r2SCAN meta-GGA run on triclinic MnSi4P4(010) surface (space group P1, no. 1), outermost layer Si, subsurface P and, on the other side, outermost layer P, subsurface Si finished: mean surface energy = 1.37 J/m², mean tensile surface stress averaged over directions = 2.7 N/m
r2SCAN meta-GGA run on hexagonal Mg17Sr2(10-11) surface (space group P63/mmc, no. 194), outermost layer 2 Mg (out of 3 Mg), subsurface Sr and, on the other side, outermost layer Mg (out of 3 Mg), subsurface Sr finished: mean surface energy = 0.76 J/m², mean tensile surface stress averaged over directions = 0.3 N/m
r2SCAN meta-GGA run on tetragonal Fe2ErSi2(101) surface (space group I4/mmm, no. 139), outermost layer Er, subsurface Fe and, on the other side, outermost layer Fe, subsurface Si finished: mean surface energy = 2.03 J/m², mean tensile surface stress averaged over directions = -0.2 N/m
r2SCAN meta-GGA run on monoclinic NiW2P3(001) surface (space group C2/m, no. 12), outermost layer P, subsurface P and W and, on the other side, outermost layer W, subsurface P finished: mean surface energy = 1.89 J/m², mean tensile surface stress averaged over directions = 0.0 N/m